formula & symmetry & measured & theory & result \\
\hline
calcium magnesium nitride (Ca$_3$MgN) & P6$_3$/mmc & - & DFT-PBEsol & intrinsic resistivity at 300 K 36.6 micro-ohm cm \\
B1 potassium bromide & - & shear modulus 8 GPa (polycrystal, 97% dense), Young's modulus 26.9 GPa (cubic, single crystal), C11 35 GPa (single crystal, 298 K, adiabatic), C12 5.8 GPa (adiabatic), C44 5.08 GPa (single crystal, 298 K) & PET-OMAD-S (machine-learned potential) & VRH shear modulus G 7.84 GPa; isotropic Young's modulus in the Voigt–Reuss–Hill (VRH) scheme 20.02 GPa; single-crystal elastic constant C11 34.96 GPa; single-crystal elastic constant C12 4.85 GPa; single-crystal elastic constant C44 4.91 GPa; highest Gamma-point phonon wavenumber of the calculated cell 116.9 cm^-1 \\
BiSbTe$_3$ & R3m & - & r2SCAN+rVV10 & formation energy from the elements -0.20 eV per atom \\
LuInF6 & R-3 & - & HSE06, on the structure from r2SCAN, of the electrons alone, at long wavelengths & refractive index from the HSE06 hybrid functional 1.408; optical birefringence from the HSE06 hybrid functional 0.006 \\